TaPt6Al [P4/mmm] was studied in PBEsol, where its cell volume V equals 120.2 Å³ and its number of formula units Z equals 1.